r2SCAN and r2SCAN+rVV10 run on Ag3TaSe3S (R3m, No. 160) (remark: signs depend on the cell's orientation) finished: electronic part of the linear electro-optic coefficient r22 = -0.64 pm/V, electronic part of the linear electro-optic coefficient r33 = 0.65 pm/V, electronic part of the linear electro-optic coefficient r13 = -0.06 pm/V, electronic part of the linear electro-optic coefficient r51 = -0.06 pm/V
r2SCAN and r2SCAN+rVV10 run on La3Au3Sb4 (I-43d, No. 220) (remark: signs depend on the cell's orientation) finished: electronic part of the linear electro-optic coefficient r41 = -0.22 pm/V
r2SCAN and r2SCAN+rVV10 run on molybdenum(IV) selenide (MoSe2) (P-6m2, No. 187) (remark: signs depend on the cell's orientation) finished: electronic part of the linear electro-optic coefficient r22 = 0.03 pm/V